When monoclinic BaAg₂SiTe₂Se₂ (space group No. 5) is calculated with r²SCAN + spin-orbit coupling (remark: The undoped crystal's own electrons and holes change the coefficient by 10 μV/K or more up to 10¹⁸ per cm³ at 600 K and up to 10¹⁹ at 900 K, and the second set's often at heavier doping and lower temperature too. Those values hang on the gap, and on giving electrons and holes the same relaxation time. r2SCAN usually makes a gap too narrow. HSE06 gives these bands a gap of 0.93 eV), the ratio of electrical conductivity to relaxation time along the highest-conductivity axis at 300 K without doping is 4.4e-05 ×10¹⁸ per Ω m s, the ratio of electrical conductivity to relaxation time along the highest-conductivity axis at 600 K without doping is 0.020 ×10¹⁸ per Ω m s, the ratio of electrical conductivity to relaxation time along the highest-conductivity axis at 900 K without doping is 0.20 ×10¹⁸ per Ω m s, the σ/τ (no doping, second principal direction, T = 300 K) is 3.1e-05 ×10¹⁸ per Ω m s, the σ/τ (no doping, second principal direction, T = 600 K) is 0.014 ×10¹⁸ per Ω m s and the σ/τ (no doping, second principal direction, T = 900 K) is 0.14 ×10¹⁸ per Ω m s. When monoclinic BiSe₂ (space group No. 12) is calculated with HSE06 + spin-orbit coupling, the σ/τ at zero doping and T = 600 K is 0.0050 ×10¹⁸ per Ω m s and the σ/τ at zero doping and T = 900 K is 0.097 ×10¹⁸ per Ω m s. When hexagonal MoN₂ (space group No. 187) is calculated with HSE06 + spin-orbit coupling, the σ_a/τ (undoped, 600 K) is 5.7e-05 ×10¹⁸ per Ω m s, the σ_a/τ (undoped, 900 K) is 0.0049 ×10¹⁸ per Ω m s, the intrinsic σ/τ along c at 600 K is 4.1e-05 ×10¹⁸ per Ω m s and the intrinsic σ/τ along c at 900 K is 0.0035 ×10¹⁸ per Ω m s. We ran r²SCAN + spin-orbit coupling on Bi2Te2S (space group P21/m) (remark: The undoped crystal's own electrons and holes change the coefficient by 10 μV/K or more up to 10¹⁹ per cm³ at 300 K, up to 10²⁰ at 600 K and up to 10²¹ at 900 K, and the second set's often at heavier doping and lower temperature too. Those values, of which some even have their sign reversed, hang on the gap, and on giving electrons and holes the same relaxation time. r2SCAN usually makes a gap too narrow. HSE06 gives these bands a gap of 0.18 eV) and found that its σ/τ at zero doping and T = 300 K is 0.72 ×10¹⁸ per Ω m s, its σ/τ at zero doping and T = 600 K is 4.8 ×10¹⁸ per Ω m s and its σ/τ at zero doping and T = 900 K is 12 ×10¹⁸ per Ω m s. We ran r²SCAN + spin-orbit coupling on orthorhombic CuAlSnS₄ (space group No. 74) (remark: The undoped crystal's own electrons and holes change the coefficient by 10 μV/K or more up to 10¹⁸ per cm³ at 600 K and up to 10¹⁹ at 900 K, and the second set's often at heavier doping and lower temperature too. Those values, of which some even have their sign reversed, hang on the gap, and on giving electrons and holes the same relaxation time. r2SCAN usually makes a gap too narrow. HSE06 gives these bands a gap of 1.46 eV) and found that its σ_a/τ (undoped, 600 K) is 0.0047 ×10¹⁸ per Ω m s, its σ_a/τ (undoped, 900 K) is 0.12 ×10¹⁸ per Ω m s, its undoped electrical conductivity over relaxation time along the b axis at 600 K is 0.0037 ×10¹⁸ per Ω m s, its undoped electrical conductivity over relaxation time along the b axis at 900 K is 0.11 ×10¹⁸ per Ω m s, its intrinsic σ/τ along c at 600 K is 0.0053 ×10¹⁸ per Ω m s and its intrinsic σ/τ along c at 900 K is 0.13 ×10¹⁸ per Ω m s. When monoclinic LaY₂In₃Te₆ (space group No. 12) is calculated with HSE06 + spin-orbit coupling, the σ/τ at zero doping and T = 300 K is 0.0098 ×10¹⁸ per Ω m s, the σ/τ at zero doping and T = 600 K is 0.38 ×10¹⁸ per Ω m s and the σ/τ at zero doping and T = 900 K is 1.5 ×10¹⁸ per Ω m s. When Sr2GeN2 (space group Cmce) is calculated with r²SCAN + spin-orbit coupling (remark: The undoped crystal's own electrons and holes change the coefficient by 10 μV/K or more up to 10²⁰ per cm³ at 300 K, up to 10²⁰ at 600 K and up to 10²⁰ at 900 K, and the second set's often at heavier doping and lower temperature too. Those values, of which some even have their sign reversed, hang on the overlap, and on giving electrons and holes the same relaxation time. r2SCAN can close a real gap. HSE06 gives these bands a gap of 0.01 eV), the σ/τ at zero doping and T = 300 K is 9.1 ×10¹⁸ per Ω m s, the σ/τ at zero doping and T = 600 K is 15 ×10¹⁸ per Ω m s and the σ/τ at zero doping and T = 900 K is 20 ×10¹⁸ per Ω m s. We ran r²SCAN + spin-orbit coupling on monoclinic Cu₂HgSnSe₃S (space group No. 8) (remark: The undoped crystal's own electrons and holes change the coefficient by 10 μV/K or more up to 10¹⁹ per cm³ at 300 K, up to 10²⁰ at 600 K and up to 10²⁰ at 900 K, and the second set's often at heavier doping and lower temperature too. Those values, of which some even have their sign reversed, hang on the gap, and on giving electrons and holes the same relaxation time. r2SCAN can close a real gap. HSE06 gives these bands a gap of 0.40 eV) and found that its lowest principal conductivity over scattering time at 300 K without doping is 0.68 ×10¹⁸ per Ω m s, its lowest principal conductivity over scattering time at 600 K without doping is 2.1 ×10¹⁸ per Ω m s and its lowest principal conductivity over scattering time at 900 K without doping is 4.5 ×10¹⁸ per Ω m s. We ran r²SCAN + spin-orbit coupling on monoclinic Sc₃AsTe₃ (space group No. 11) (remark: The undoped crystal's own electrons and holes change the coefficient by 10 μV/K or more up to 10²⁰ per cm³ at 300 K, up to 10²¹ at 600 K and up to 10²¹ at 900 K, and the second set's often at heavier doping and lower temperature too. Those values, of which some even have their sign reversed, hang on the overlap, and on giving electrons and holes the same relaxation time. r2SCAN can close a real gap) and found that its σ/τ at zero doping and T = 300 K is 37 ×10¹⁸ per Ω m s, its σ/τ at zero doping and T = 600 K is 41 ×10¹⁸ per Ω m s and its σ/τ at zero doping and T = 900 K is 45 ×10¹⁸ per Ω m s. When monoclinic Ag₂HgGeTe₂Se₂ (space group No. 5) is calculated with r²SCAN + spin-orbit coupling (remark: The undoped crystal's own electrons and holes change the coefficient by 10 μV/K or more up to 10¹⁸ per cm³ at 300 K, up to 10¹⁹ at 600 K and up to 10²⁰ at 900 K, and the second set's often at heavier doping and lower temperature too. Those values, of which some even have their sign reversed, hang on the gap, and on giving electrons and holes the same relaxation time. r2SCAN usually makes a gap too narrow. HSE06 gives these bands a gap of 0.46 eV), the σ/τ at zero doping and T = 300 K is 0.049 ×10¹⁸ per Ω m s, the σ/τ at zero doping and T = 600 K is 0.53 ×10¹⁸ per Ω m s and the σ/τ at zero doping and T = 900 K is 1.7 ×10¹⁸ per Ω m s. When monoclinic MgP₄ (space group No. 14) is calculated with HSE06 + spin-orbit coupling, the σ/τ at zero doping and T = 600 K is 5e-05 ×10¹⁸ per Ω m s and the σ/τ at zero doping and T = 900 K is 0.0051 ×10¹⁸ per Ω m s. We ran r²SCAN + spin-orbit coupling on orthorhombic CuScZrSe₄ (space group No. 74) (remark: The undoped crystal's own electrons and holes change the coefficient by 10 μV/K or more up to 10¹⁹ per cm³ at 300 K, up to 10²⁰ at 600 K and up to 10²⁰ at 900 K, and the second set's often at heavier doping and lower temperature too. Those values, of which some even have their sign reversed, hang on the overlap, and on giving electrons and holes the same relaxation time. r2SCAN can close a real gap. HSE06 gives these bands a gap of 0.31 eV) and found that its intrinsic σ/τ along c at 300 K is 1.4 ×10¹⁸ per Ω m s, its intrinsic σ/τ along c at 600 K is 3.0 ×10¹⁸ per Ω m s and its intrinsic σ/τ along c at 900 K is 5.0 ×10¹⁸ per Ω m s. When tetragonal ordered Mg₀.₂₅Hg₀.₅Cd₀.₂₅Se (space group No. 121) is calculated with HSE06 + spin-orbit coupling, the σ_a/τ (undoped, 600 K) is 0.00017 ×10¹⁸ per Ω m s, the σ_a/τ (undoped, 900 K) is 0.0093 ×10¹⁸ per Ω m s, the intrinsic σ/τ along c at 600 K is 0.00016 ×10¹⁸ per Ω m s and the intrinsic σ/τ along c at 900 K is 0.0085 ×10¹⁸ per Ω m s. When tetragonal CuAl₃P₂Se₂ (space group No. 115) is calculated with HSE06 + spin-orbit coupling, the σ_a/τ (undoped, 900 K) is 0.00015 ×10¹⁸ per Ω m s and the intrinsic σ/τ along c at 900 K is 3e-05 ×10¹⁸ per Ω m s. When KPrTe2 (space group R-3m) is calculated with HSE06, the σ_a/τ (undoped, 900 K) is 0.00012 ×10¹⁸ per Ω m s and the intrinsic σ/τ along c at 900 K is 4.4e-05 ×10¹⁸ per Ω m s. We ran r²SCAN + spin-orbit coupling on tetragonal ordered InAs₀.₅P₀.₅ (space group No. 122) (remark: The undoped crystal's own electrons and holes change the coefficient by 10 μV/K or more up to 10¹⁸ per cm³ at 600 K and up to 10¹⁹ at 900 K, and the second set's often at heavier doping and lower temperature too. Those values hang on the gap, and on giving electrons and holes the same relaxation time. r2SCAN usually makes a gap too narrow. HSE06 gives these bands a gap of 0.88 eV) and found that its σ_a/τ (undoped, 300 K) is 2.7e-05 ×10¹⁸ per Ω m s, its σ_a/τ (undoped, 600 K) is 0.016 ×10¹⁸ per Ω m s, its σ_a/τ (undoped, 900 K) is 0.17 ×10¹⁸ per Ω m s, its intrinsic σ/τ along c at 300 K is 2.7e-05 ×10¹⁸ per Ω m s, its intrinsic σ/τ along c at 600 K is 0.017 ×10¹⁸ per Ω m s and its intrinsic σ/τ along c at 900 K is 0.18 ×10¹⁸ per Ω m s. When CdZnTeSe (space group R3m) is calculated with r²SCAN + spin-orbit coupling, the σ/τ at zero doping and T = 600 K is 0.00017 ×10¹⁸ per Ω m s and the σ/τ at zero doping and T = 900 K is 0.0081 ×10¹⁸ per Ω m s. We ran HSE06 + spin-orbit coupling on orthorhombic ZrOsSi (space group No. 62) and found that its intrinsic σ/τ along c at 300 K is 3.5 ×10¹⁸ per Ω m s, its intrinsic σ/τ along c at 600 K is 10 ×10¹⁸ per Ω m s and its intrinsic σ/τ along c at 900 K is 17 ×10¹⁸ per Ω m s. When chalcopyrite ZnSiAs2 (space group I-42d) is calculated with r²SCAN + spin-orbit coupling, the σ_a/τ (undoped, 900 K) is 0.0018 ×10¹⁸ per Ω m s and the intrinsic σ/τ along c at 900 K is 0.0019 ×10¹⁸ per Ω m s. When trigonal Cs₂PtC₂ (space group No. 164) is calculated with HSE06 + spin-orbit coupling, the σ/τ at zero doping and T = 900 K is 0.0016 ×10¹⁸ per Ω m s. When monoclinic RbAuBr₃ (space group No. 12) is calculated with r²SCAN + spin-orbit coupling (remark: The undoped crystal's own electrons and holes change the coefficient by 10 μV/K or more up to 10¹⁹ per cm³ at 600 K and up to 10²⁰ at 900 K, and the second set's often at heavier doping and lower temperature too. Those values, of which some even have their sign reversed, hang on the gap, and on giving electrons and holes the same relaxation time. r2SCAN usually makes a gap too narrow. HSE06 gives these bands a gap of 0.76 eV), the σ/τ at zero doping and T = 300 K is 0.0025 ×10¹⁸ per Ω m s, the σ/τ at zero doping and T = 600 K is 0.28 ×10¹⁸ per Ω m s and the σ/τ at zero doping and T = 900 K is 1.6 ×10¹⁸ per Ω m s. We ran HSE06 + spin-orbit coupling on Sb2Se2S (space group R3m) and found that its σ/τ at zero doping and T = 300 K is 2.5e-05 ×10¹⁸ per Ω m s, its σ/τ at zero doping and T = 600 K is 0.018 ×10¹⁸ per Ω m s and its σ/τ at zero doping and T = 900 K is 0.23 ×10¹⁸ per Ω m s. We ran r²SCAN + spin-orbit coupling on orthorhombic Ag₅PTe₂S₄ (space group No. 38) (remark: The undoped crystal's own electrons and holes change the coefficient by 10 μV/K or more up to 10²⁰ per cm³ at 300 K, up to 10²¹ at 600 K and up to 10²¹ at 900 K, and the second set's often at heavier doping and lower temperature too. Those values, of which some even have their sign reversed, hang on the overlap, and on giving electrons and holes the same relaxation time. r2SCAN can close a real gap. HSE06 gives these bands a gap of 0.16 eV) and found that its σ/τ at zero doping and T = 300 K is 11 ×10¹⁸ per Ω m s, its σ/τ at zero doping and T = 600 K is 23 ×10¹⁸ per Ω m s and its σ/τ at zero doping and T = 900 K is 37 ×10¹⁸ per Ω m s. We ran HSE06 + spin-orbit coupling on Bi3ScSe6 (space group P21/m) and found that its σ/τ at zero doping and T = 300 K is 3.1e-05 ×10¹⁸ per Ω m s, its σ/τ at zero doping and T = 600 K is 0.020 ×10¹⁸ per Ω m s and its σ/τ at zero doping and T = 900 K is 0.20 ×10¹⁸ per Ω m s.